Calculated properties

Q: What does r²SCAN give for tetragonal SrPdIn₆ (P4/mmm)?
A: The ratio of the second-greatest to the greatest of the three principal plasma energies is 1, the share of sunlight that a flat surface absorbs is 34 %, the transmittance of daylight through a film 10 nm thick is 19 %, the plasmonic quality −ε1/ε2 at 532 nm is 0.376, the reflectance at 532 nm is 63 % and the contrast of the reflectance between polarisations at 532 nm is 7 points.

Q: What does r²SCAN+rVV10 give for trigonal Na₇Cd₂ (P3̄m1)?
A: The ratio of the second-greatest to the greatest of the three principal plasma energies is 1, the share of sunlight that a flat surface absorbs is 16 %, the transmittance of daylight through a film 10 nm thick is 58 %, the plasmonic quality −ε1/ε2 at 633 nm is 2.93, the reflectance at 633 nm is 85 % and the contrast of the reflectance between polarisations at 633 nm is 3 points.

Task: estimate the r²SCAN result for trigonal Ti₆Al₂C (P3̄m1).
Answer: ratio of the second-greatest to the greatest of the three principal plasma energies 0.57, share of sunlight that a flat surface absorbs 45 %, transmittance of daylight through a film 200 nm thick 0.00 %, plasmonic quality −ε1/ε2 at 555 nm 0.00, reflectance at 555 nm 50 % and contrast of the reflectance between polarisations at 555 nm 5 points

Q: What does r²SCAN give for rhombohedral YTiN₂ (R3̄m)?
A: The ratio of the second-greatest to the greatest of the three principal plasma energies is 0.91, the share of sunlight that a flat surface absorbs is 49 %, the transmittance of daylight through a film 200 nm thick is 1 %, the plasmonic quality −ε1/ε2 at 555 nm is 0.00, the reflectance at 555 nm is 19 % and the contrast of the reflectance between polarisations at 555 nm is 0 points.

Task: estimate the r²SCAN result for β-V₂N.
Answer: ratio of the second-greatest to the greatest of the three principal plasma energies 0.82, share of sunlight that a flat surface absorbs 40 %, transmittance of daylight through a film 10 nm thick 15 %, plasmonic quality −ε1/ε2 at 633 nm 0.00, reflectance at 633 nm 59 % and contrast of the reflectance between polarisations at 633 nm 1 points

Task: estimate the r²SCAN result for cubic Li₃Cd (Pm3̄m).
Answer: ratio of the second-greatest to the greatest of the three principal plasma energies 1, share of sunlight that a flat surface absorbs 10 %, transmittance of daylight through a film 10 nm thick 50 %, plasmonic quality −ε1/ε2 at 633 nm 4.19, reflectance at 633 nm 90 % and contrast of the reflectance between polarisations at 633 nm 0 points

Task: estimate the r²SCAN result for Li4CuAl4Si3 (P-43m).
Answer: ratio of the second-greatest to the greatest of the three principal plasma energies 1, share of sunlight that a flat surface absorbs 49 %, transmittance of daylight through a film 10 nm thick 62 %, plasmonic quality −ε1/ε2 at 633 nm 0.35, reflectance at 633 nm 43 % and contrast of the reflectance between polarisations at 633 nm 0 points

Task: estimate the r²SCAN+rVV10 result for hexagonal Sc₇P₃ (P6₃mc).
Answer: ratio of the second-greatest to the greatest of the three principal plasma energies 0.59, share of sunlight that a flat surface absorbs 50 %, transmittance of daylight through a film 10 nm thick 43 %, plasmonic quality −ε1/ε2 at 633 nm 0.14, reflectance at 633 nm 51 % and contrast of the reflectance between polarisations at 633 nm 1 points

Q: What does r²SCAN give for trigonal Ag₂AlO₂ (P3̄m1)?
A: The ratio of the second-greatest to the greatest of the three principal plasma energies is 1, the share of sunlight that a flat surface absorbs is 61 %, the transmittance of daylight through a film 10 nm thick is 75 %, the plasmonic quality −ε1/ε2 at 633 nm is 0.00, the reflectance at 633 nm is 39 % and the contrast of the reflectance between polarisations at 633 nm is 21 points.